DFT results

We ran PBEsol on Ta7Ir (space group Pm-3) and found that its isotropic Poisson ratio (VRH) is 0.323, its polycrystalline P-wave velocity is 4.542 km s⁻¹, its vt (polycrystal) is 2.323 km s⁻¹ and its elastic Debye temperature θD is 299.3 K.
When TaRuIrAl (space group Pmmm) is calculated with PBEsol, the isotropic Poisson ratio (VRH) is 0.324, the polycrystalline P-wave velocity is 5.292 km s⁻¹, the vt (polycrystal) is 2.698 km s⁻¹ and the elastic Debye temperature θD is 367.9 K.